crystal, space group, functional, result
YSbS₄, P2/m, rVV10, conventional cell volume 147.3 Å³; number of atoms in the cell 6
PtGaGe, F4̄3m, DFT (r2SCAN), unit cell volume (12 atoms) 212.3 Å³